Calculated properties

Pt(100) (Fm-3m) deposited on BeAl2O4(100) (Pnma) / r²SCAN+rVV10 / shortest interatomic distance across the interface 2.15 Å / dipole potential step across the interface 1.09 eV
TiAl3(101) (I4/mmm) deposited on Cu2CdSiS4(010) (Pmn21) / r²SCAN+rVV10 / shortest interatomic distance across the interface 2.34 Å / dipole potential step across the interface -0.269 eV
WSi2(001) (I4/mmm) deposited on Ba2Bi2O5(011) (P21/c) / r²SCAN+rVV10 / shortest interatomic distance across the interface 1.64 Å / dipole potential step across the interface 2.24 eV
WN(0001) (P-6m2) deposited on Na2Te(111) (Fm-3m), lattice match 2 / r²SCAN+rVV10 / shortest interatomic distance across the interface 2.89 Å / dipole potential step across the interface 3.51 eV